Compound & Symmetry & System & Functional & Remark & Result \\
\hline
Mg$_{3}$Zr$_{2}$In$_{3}$ & Pmmm & - & DFT-r2SCAN & - & calculated band-gap energy 0.00 eV \\
cerium ditelluride & P4/nmm & - & r2SCAN+rVV10 & - & N_5d(E$_{F}$) of Ce in states/(eV·Ce atom) 0.069; N_4f(E$_{F}$) of Ce in states/(eV·Ce atom) 0.22; N_5s(E$_{F}$) of Te in states/(eV·Te atom) 0.008; N_5p(E$_{F}$) of Te in states/(eV·Te atom) 0.16 \\
K2Cd(CO3)2 & R-3m & - & the Bethe-Salpeter equation for an X-ray absorption spectrum (on r2SCAN's bands) & - & X-ray absorption cross section at the first maximum of the carbon K edge from the Bethe–Salpeter equation 8.50 Mb \\
K$_{4}$AgCuGeF$_{12}$ & I4$_{1}$md & - & r2SCAN+U & - & average volume per atom 15.8 Å^3/atom \\
CsRbKI$_{3}$ & P2$_{1}$/m & - & r2SCAN+rVV10 & - & average Bader volume of Cs 41.5 Å^3; average Bader volume of Rb 30.4 Å^3; average Bader volume of K 23.3 Å^3; average Bader volume of I 61.9 Å^3 \\
BaHf(BO$_{3}$)$_{2}$ & R-3c & - & DFT-PBEsol & - & K$_{0}$ 99 GPa \\
Pb2Se3S & Fmm2 & - & DFT-PBEsol & without LO-TO splitting & highest Γ-point phonon frequency 355 cm-1 \\
K$_{3}$Cu$_{8}$Te$_{2}$S$_{4}$ & C2/m & - & DFT-r2SCAN & metallic, and in good metals electrons carry most of the heat & Pugh ratio (K/G) 2.09; longitudinal elastic wave velocity (v$_{l}$) 3.75 km s⁻¹; speed of sound (transverse waves) 2.03 km s⁻¹; average sound velocity 2.26 km s⁻¹; θ$_{Debye}$ 249 K; minimum phonon thermal conductivity 0.59 W m⁻¹ K⁻¹ \\
Zr$_{2}$Sn & Pnma & - & DFT-r2SCAN & metallic, and in good metals electrons carry most of the heat & Pugh ratio (K/G) 2.12; longitudinal elastic wave velocity (v$_{l}$) 4.93 km s⁻¹; speed of sound (transverse waves) 2.65 km s⁻¹; average sound velocity 2.96 km s⁻¹; θ$_{Debye}$ 313 K; minimum phonon thermal conductivity 0.72 W m⁻¹ K⁻¹ \\
C$_{8}$H$_{8}$Br$_{2}$N$_{4}$O$_{2}$Re & C2/c & - & r2SCAN+rVV10 & - & average Bader volume of Re 13.9 Å^3; average Bader volume of C 10.3 Å^3; average Bader volume of O 20.2 Å^3; average Bader volume of N 13.2 Å^3; average Bader volume of H 5.2 Å^3; average Bader volume of Br 36.5 Å^3 \\
IrPt$_{2}$Zn$_{6}$ & C2/m & - & DFT-r2SCAN & - & reflectance at 450 nm 52 %; reflectance at 550 nm 58 %; reflectance at 633 nm 60 %; reflectance at 650 nm 61 % \\
P-3m1 HfTe$_{2}$(0001) on top of I4/mmm NbPd$_{3}$(101) & - & - & r2SCAN+rVV10 & - & ideal work of separation (W$_{sep}$) 1.77 J/m²; shortest interatomic distance across the interface 2.67 Å; contact potential difference Φ(HfTe$_{2}$) − Φ(NbPd$_{3}$) 1.27 eV \\
Nb$_{2}$Ru$_{5}$AlSi$_{2}$ & P4/mbm & - & DFT-r2SCAN & - & mean imaginary dielectric constant ε₂ due to interband transitions at wavelengths of 800 to 2500 nm 26 \\
LiDySn & P6$_{3}$mc & (0001) face, 4 Dy termination above Li & DFT-r2SCAN & - & work function 2.91 eV \\
SiSe & Cmc21 & - & r2SCAN and r2SCAN+rVV10 & signs depend on the cell's orientation & electronic EO coefficient r$_{33}$^el 70.6 pm/V; electronic EO coefficient r$_{23}$^el 1.23 pm/V; electronic EO coefficient r$_{51}$^el 2.30 pm/V; electronic EO coefficient r$_{13}$^el 2.42 pm/V; electronic EO coefficient r$_{42}$^el 0.83 pm/V \\
Im-3m Mo(110) on top of Fd-3m Ge(110) & - & - & r2SCAN+rVV10 & this method failed a lab check: work of separation & ideal work of separation (W$_{sep}$) 3.47 J/m² \\
Sn$_{3}$GeAs$_{4}$ & Pm-3m & - & DFT-r2SCAN & - & average volume per atom 22.8 Å^3/atom \\
Y$_{2}$CuZn$_{4}$Al$_{3}$ & P-4m2 & - & DFT-r2SCAN & - & elastic shear modulus 43.1 GPa; modulus of elasticity 111 GPa; ν 0.29; mass density 5.41 g cm⁻³; bulk modulus B 86.7 GPa; universal anisotropic index 0.29 \\
ZrNb4Mn5 & P4/mmm & - & DFT-r2SCAN & - & spontaneous magnetization 0.35 T; spin polarization at the Fermi level -9 % \\
C$_{26}$H$_{34}$N$_{4}$ & P-1 & at 3 GPa & rVV10 & doubtful: the cell isn't fully relaxed & hole eff. mass (directional harmonic avg.) 1.184 m0 \\
CrCo7 & P-6m2 & - & TM & doubtful & net spin moment 0.91 Bohr magnetons per atom \\
2H-elemental silicon & - & T/K = 600 & DFT-r2SCAN & - & median heat-carrier MFP 110 nm; median group velocity of heat-carrying phonons 4.7 km s⁻¹; median τ of heat-carrying phonons 21 ps \\
Sc$_{3}$CuZn & Cmcm & - & DFT-r2SCAN & - & average net Bader charge per Sc atom 1.19 e; average net Bader charge per Cu atom -1.72 e; average net Bader charge per Zn atom -1.65 e \\
lanthanum(III) iodide & Cmcm & T/K = 300 & r2SCAN+rVV10 & - & phonon frequency below which 50% of the heat is carried for a grain size of 100 nm 39 cm-1; phonon frequency below which 90% of the heat is carried for a grain size of 100 nm 105 cm-1 \\
C13H14ClN3O3Pt & P-1 & - & r2SCAN+rVV10 & - & electric field gradient (EFG) V$_{zz}$ at chlorine nuclei 16.6 ×10²¹ V/m²; quadrupole asymmetry parameter for chlorine 0.34; Cl quadrupolar coupling magnitude 32.9 MHz; max. NQR freq. (Cl) 16.7 MHz \\
Al$_{5}$As$_{2}$Sb$_{3}$ & Cm & (010) face, d$_{slab}$ = 8.4 Å & HSE12s & - & calculated band-gap energy 1.39 eV \\
In$_{7}$Te$_{10}$ & R32 & - & DFT-HSE06 & - & E$_{f}$ -0.45 eV atom⁻¹ \\
CaPb$_{4}$S$_{5}$ & Immm & - & DFT-r2SCAN & - & hole eff. mass (directional harmonic avg.) 0.231 m0 \\
Hf$_{2}$Co$_{2}$Ir$_{2}$ZnIn & P-4m2 & - & DFT-r2SCAN & - & highest spin moment in any atom-centred sphere 1.40 μB; total energy of the lowest non-AM ordering minus that of the lowest AM ordering -1.7 meV per magnetic atom \\
Sc(NH$_{3}$)Br$_{3}$ & P-1 & hole carriers & r2SCAN with spin–orbit coupling & - & Seebeck coefficient at 300 K and a carrier concentration of 1e+18 cm⁻³ 581 uV/K; Seebeck coefficient at 300 K and a carrier concentration of 1e+19 cm⁻³ 384 uV/K; Seebeck coefficient at 300 K and a carrier concentration of 1e+20 cm⁻³ 196 uV/K; Seebeck coefficient at 300 K and a carrier concentration of 1e+21 cm⁻³ 50 uV/K \\
Nb2Pd9Pt & P4/mmm & - & DFT-r2SCAN & - & reflectance at 450 nm 63 %; reflectance at 550 nm 63 %; reflectance at 633 nm 65 %; reflectance at 650 nm 65 % \\
MoSBr & F-43m & - & r2SCAN with spin–orbit coupling & The undoped crystal's own electrons and holes change the coefficient by 10 μV/K or more up to 10¹⁸ per cm³ at 600 K and up to 10²⁰ at 900 K, and the second set's often at heavier doping and lower temperature too. Those values, of which some even have their sign reversed, hang on the gap, and on giving electrons and holes the same relaxation time. r2SCAN usually makes a gap too narrow. HSE06 gives these bands a gap of 1.72 eV; The holes are so heavy that they may hop rather than move in bands, which the calculation assumes & Seebeck coefficient at zero doping and 600 K with 1/τ(E) ∝ DOS(E) -869 uV/K; Seebeck coefficient at zero doping and 900 K with 1/τ(E) ∝ DOS(E) -587 uV/K \\